First-principles data

- K₃NaV₂O₇ in C2/m: r2SCAN meta-GGA elastic modulus c44 21.8 GPa, elastic modulus c55 21.1 GPa, elastic modulus c66 21.6 GPa, elastic modulus c15 -17.2 GPa, elastic modulus c25 -4.4 GPa, elastic modulus c35 -3.2 GPa
- Ag₂V₃PoS₆ in P6̄2m: r2SCAN meta-GGA nearest-neighbour bond length d(V–S) 2.36 angstrom, nearest-neighbour bond length d(Ag–S) 2.59 angstrom, nearest-neighbour bond length d(Po–S) 2.70 angstrom
- Li₆CdIn in Amm2: r2SCAN meta-GGA R(450 nm) 66 %, R(550 nm) 66 %, R(633 nm) 67 %, R(650 nm) 67 %
- BaPtSeO6 in P312: r2SCAN meta-GGA static dielectric constant κ 10.0
- Fe₃V(PO₄)₄ in Pm: r2SCAN+U hull distance 12 meV atom⁻¹, density ρ 3.59 g/cc
- Ca₃Cu₆Zn₂ in Im3̄m: r2SCAN meta-GGA nearest-neighbour bond length d(Cu–Zn) 2.51 angstrom, nearest-neighbour bond length d(Ca–Cu) 2.92 angstrom
- SbP₄O₁₂ in P2₁: r2SCAN meta-GGA average Bader charge of Sb 2.69 e, average Bader charge of P 3.88 e, average Bader charge of O -1.52 e
- Ca3La2 in R-3m, at 2 GPa: r2SCAN meta-GGA lowest Γ-point phonon frequency excluding acoustic modes (imaginary reported as negative) 28.78 cm⁻¹
- SnSb2Te4 in R-3m: HSE06 hybrid DFT theoretical energy band gap 0.53 eV
- Pu₃As₂O₂ in C2/m: r2SCAN meta-GGA net magnetization 2.00 μB/atom
- Ba2ZnO3 in P-3m1: DFT (PBEsol) (remark: without LO-TO splitting) highest Γ-point phonon frequency 428 cm⁻¹
- Cs5PtSb2 in R-3m: r2SCAN+rVV10 average Bader charge of Cs 0.66 e, average Bader charge of Pt -1.05 e, average Bader charge of Sb -1.13 e
- SnCoGe in F-43m: HSE06 hybrid DFT (remark: doubtful: it includes the strain energy of another functional's geometry) formation energy per atom 0.14 eV atom⁻¹
- In₄PN₃ in Cm: r2SCAN meta-GGA lowest Γ-point phonon frequency excluding acoustic modes (imaginary reported as negative) 59.43 cm⁻¹
- TiFe₆Al₆ in Immm: r2SCAN meta-GGA EFG V_zz (Ti) -2.67 ×10²¹ V/m², EFG asymmetry parameter η at the Ti site 0.21, magnitude of the Ti quadrupole coupling constant 16.0 MHz, highest ν_NQR(Ti) 3.40 MHz
- InNi₂Sn in P4/mmm, lattice parameters set to PdNi₂Sn values: SCAN+rVV10 density of states within about 0.2 eV of the Fermi energy 0.398 states/eV per atom, ⟨v_F⟩ 6.521 10⁵ m/s, largest on-site spin moment 0.000 μB
- Pr₃Ni₂Ga₂ in Pbcm: r2SCAN meta-GGA orbital-resolved DOS at E_F for Pr 5d (eV⁻¹ per Pr atom) 0.76, orbital-resolved DOS at E_F for Ni 3d (eV⁻¹ per Ni atom) 0.45, orbital-resolved DOS at E_F for Ga 4s (eV⁻¹ per Ga atom) 0.022, orbital-resolved DOS at E_F for Ga 4p (eV⁻¹ per Ga atom) 0.45
- HfSnS₃ in Pnma, mobile electrons: r2SCAN + SOC Seebeck coefficient S at T = 300 K and doping concentration 1e+18 cm⁻³ -581 μV K⁻¹, Seebeck coefficient S at T = 300 K and doping concentration 1e+19 cm⁻³ -384 μV K⁻¹, Seebeck coefficient S at T = 300 K and doping concentration 1e+20 cm⁻³ -194 μV K⁻¹, Seebeck coefficient S at T = 300 K and doping concentration 1e+21 cm⁻³ -33 μV K⁻¹
- Ta₂Ni₃S₈ in Pbam, point defect Cl_S, Wyckoff position 4h (0.08, 0.36, 0.5): HSE06 hybrid DFT (remark: further charges may be stable) (1+/0) level relative to the valence band maximum 0.62 eV, (1+/0) level's depth below the conduction band minimum 0.46 eV
- RbTmO2 in R-3m, Tm 3d core level, reference: thulium, in space group 194: r2SCAN meta-GGA ΔBE -1.01 eV, initial-state term of the binding energy shift ΔE_B -3.76 eV, screening correction to the initial-state core-level shift 2.75 eV
- Ga₂BAs₂Sb in P3m1: PET-OMAD-S (machine-learned potential) lowest Γ-point phonon frequency excluding acoustic modes (imaginary reported as negative) 23.55 cm⁻¹
- W₅N₆ in P6₃/mcm: r2SCAN meta-GGA 1D u_rms(W) at 0 K 0.023 angstrom, 1D u_rms(N) at 0 K 0.047 angstrom
- HfTiMoPd in P4mm: SCAN atomic volume 16.6 Å3/atom
- dibarium silicide in Pnma, holes: r2SCAN + SOC (remark: The undoped crystal's own electrons and holes change the coefficient by 10 μV/K or more up to 10¹⁸ per cm³ at 300 K, up to 10¹⁹ at 600 K and up to 10²⁰ at 900 K, and the second set's often at heavier doping and lower temperature too. Those values, of which some even have their sign reversed, hang on the gap, and on giving electrons and holes the same relaxation time. r2SCAN usually makes a gap too narrow. HSE06 gives these bands a gap of 0.32 eV) Seebeck coefficient S at T = 900 K and doping concentration 1e+20 cm⁻³ 202 μV K⁻¹, Seebeck coefficient S at T = 900 K and doping concentration 1e+21 cm⁻³ 134 μV K⁻¹